First-principles data

| Compound | Symmetry | System | Method | Remark | Result | experimental value |
|---|---|---|---|---|---|---|
| Li3CrF6 | R3 | - | r²SCAN+U | - | E_f -3.15 eV atom⁻¹ | - |
| LaAgCu2F8 | I-4 | - | HSE06 | - | calculated direct band gap 3.88 eV | - |
| Rb2HgGeSe4 | I-4 | (100) surface, 15.5 Å film | mBEEF | doubtful: it includes the strain energy of another functional's geometry | E_surf 0.16 J/m2 | - |
| Bi2Se3 | P21/m | - | r²SCAN+rVV10 | - | electron density-of-states effective mass 0.41 m_0; conduction-band effective DOS at 300 K 6.5e+18 cm⁻³; ΔE to next CB 0.36 eV; effective mass of holes 0.77 m_0; valence-band density-of-states effective mass 2.2 m_0; valence-band effective DOS at 300 K 8.1e+19 cm⁻³ | Bi2Se3 (R-3m): hole mass 0.125 m_e |
| Mg₂CuAu | Fm-3m | - | r²SCAN | - | mean Bader effective charge QB of Mg 1.59 e; mean Bader effective charge QB of Cu -0.92 e; mean Bader effective charge QB of Au -2.26 e | - |
| K₂LiMnO₄ | C2/m | - | r²SCAN+U | - | centroid of the K-projected phonon DOS 128 cm⁻¹; centroid of the Li-projected phonon DOS 412 cm⁻¹; centroid of the Mn-projected phonon DOS 364 cm⁻¹; centroid of the O-projected phonon DOS 390 cm⁻¹ | - |
| Li₂Cu₂ZrSe₄ | C2/m | - | r²SCAN | - | B0 47 GPa | - |
| Cs4CaCd3F12 | Im-3m | - | r²SCAN shifted to the HSE06 gap | - | direct absorption edge (α = 10 μm⁻¹) 7.64 eV; coefficient of direct absorption for 589 nm light 0.00 per μm; theoretical maximum power conversion efficiency of a 0.5 μm thick solar cell from direct absorption 0.0 % | - |
| Sc(HCO₂)₃ | R-3c | - | r²SCAN and r²SCAN+rVV10 | - | highest LO frequency of the IR-active modes 3062 cm⁻¹ | - |
| RhAl₂ | Cmcm | - | PBEsol | - | volume per atom 13.9 Å³/atom | - |
| LaV₂O₆(IO₃) | Pbcm | Laᵢ | r²SCAN with HSE06 band edges | further charges may be stable | zero-phonon line for hole capture in charge state +2 2.45 eV; lattice relaxation energy for hole capture by the +2 charge state 0.52 eV; ⟨ħω⟩ (h⁺ capture, initial q = +2) 78 meV; lower bound on the Huang–Rhys factor S for hole capture in charge state +2 6.6; classical hole capture barrier from the configuration coordinate diagram (initial charge +2) 1.80 eV; PL band maximum ħω_max for radiative capture of a VBM hole in charge state +2 1.93 eV | - |
| C₁₅H₁₆AgN₃O₃S | P-1 | - | r²SCAN+rVV10 | - | C44 4.1 GPa; C55 10.4 GPa; C66 1.8 GPa; C14 0.7 GPa; C15 2.9 GPa; C16 0.4 GPa | - |